Computed values

r2SCAN+rVV10 predicts that MoPtNi2 (Pmm2, orthorhombic) has a density of states N(E) averaged over approximately EF ± 0.2 eV of 0.756 states/eV per atom, a mean magnitude of the group velocity on the Fermi surface of 3.777 10⁵ m/s, a direction-averaged Drude plasma frequency of 5.298 eV, a ⟨ρλ⟩ (orientational average) of 8.343 10⁻¹⁶ Ω m² and a relative energy vs. the I-4m2 polymorph of 60.92 meV atom⁻¹. r²SCAN predicts that In5N3As2 (R3m, rhombohedral) has a density of states N(E) averaged over approximately EF ± 0.2 eV of 0.136 states/eV per atom. BEEF-vdW gives LaHf2Ni (P4/mmm, tetragonal) a density of states N(E) averaged over approximately EF ± 0.2 eV of 1.246 states/eV per atom. HSE06 predicts that VTaSiC3 (P3m1, trigonal) (+1% axial strain along [1-100] at fixed cross-section) has a density of states N(E) averaged over approximately EF ± 0.2 eV of 0.315 states/eV per atom. GGA-PBEsol gives HfTiRuCo (P4mm, tetragonal) a density of states N(E) averaged over approximately EF ± 0.2 eV of 0.782 states/eV per atom and a mean magnitude of the group velocity on the Fermi surface of 2.981 10⁵ m/s. r²SCAN predicts that VPd6In (P4/mmm) has a density of states N(E) averaged over approximately EF ± 0.2 eV of 0.618 states/eV per atom, a spin polarization near the Fermi level of 37.88 % and a largest on-site spin moment of 1.514 μB. r²SCAN gives Sc3Cu2Li (P4/mmm, tetragonal) (constrained to the Sc3Cu2Zn lattice) a density of states N(E) averaged over approximately EF ± 0.2 eV of 0.706 states/eV per atom, a modulus of rigidity (Hill average) of 33.43 GPa, a VRH-averaged elastic modulus E of 87.23 GPa, an elastic stiffness coefficient c11 of 118.2 GPa, an elastic stiffness coefficient c12 of 68.63 GPa and an elastic stiffness coefficient c13 of 56.46 GPa. MS1 predicts that HfZrS3 (C2/m) (+0.8% uniaxial strain along [100]) has a density of states N(E) averaged over approximately EF ± 0.2 eV of 0.442 states/eV per atom. HISS predicts that the (100) surface of SrAg2Zn2 (P4/nmm) (6.7 Å film) has a density of states N(E) averaged over approximately EF ± 0.2 eV of 0.334 states/eV per atom. HSEsol predicts that Mg2ZnAl (Amm2) has a density of states N(E) averaged over approximately EF ± 0.2 eV of 0.295 states/eV per atom and a mean magnitude of the group velocity on the Fermi surface of 11.43 10⁵ m/s. HSE06 gives NiNb (P21/m, monoclinic) (constrained to the NiHf lattice) a density of states N(E) averaged over approximately EF ± 0.2 eV of 0.674 states/eV per atom and a mean magnitude of the group velocity on the Fermi surface of 2.518 10⁵ m/s. r²SCAN predicts that the (100) face of Co2Cu5 (C2/m, monoclinic) (8.2 Å thick film) has a density of states N(E) averaged over approximately EF ± 0.2 eV of 0.539 states/eV per atom, a spin polarization near the Fermi level of -45.80 % and a largest on-site spin moment of 2.003 μB.